Computed values

When ordered YAs₀.₂₅P₀.₇₅ in Cmmm is calculated with r²SCAN, the cell volume is 374.1 Å³ and the number of atoms in the cell is 16. When Cu2ZnGeTe2S2 in C2 is calculated with r2SCAN+rVV10, the cell volume is 355.2 Å³ and the number of formula units Z is 2. We ran r2SCAN+rVV10 on Hf6AlP2 in P4/ncc and found that its cell volume V (Z = 4) is 656.6 Å³ and its volume per atom is 18.24 Å³. We ran HSE06 on AlLa₃Te₆ in Cmc2₁ and found that its unit cell volume is 1446 Å³, its number of formula units Z is 4 and its volume per atom is 36.15 Å³. We ran r²SCAN on ErCoRu in Imma and found that its volume of the conventional unit cell is 195.7 Å³ and its number of formula units Z is 4. When Cu₃La₃Sb₄ in I-43d is calculated with r²SCAN, the cell volume is 967.6 Å³ and the number of formula units Z is 4. We ran r²SCAN on Al₃Fe₄ in P1 and found that its cell volume V (Z = 2) is 177.4 Å³. When Al2S3 in P321 is calculated with vdW-DF3-opt2, the unit-cell volume (Z = 14) is 1423 Å³. We ran PET-OMat-S (machine-learned potential) on sulvanite-type copper tantalum telluride and found that its cell volume V is 216.4 Å³, its number of formula units Z is 1 and its volume per atom is 27.05 Å³. When RhIrCa₂O₆ in C2/m is calculated with MACE-MPA-0 (machine-learned potential), the cell volume V (20 atoms) is 231.6 Å³. When gamma-caesium lead triiodide in Pnma is calculated with rVV10 (remark: it relaxed far from the starting structure), the volume of the unit cell (Z = 4) is 944.0 Å³ and the volume per atom is 47.20 Å³. We ran LDA on Ga3V3As8 in P-6 (remark: doubtful) and found that its conventional cell volume is 301.9 Å³ and its number of formula units Z is 1.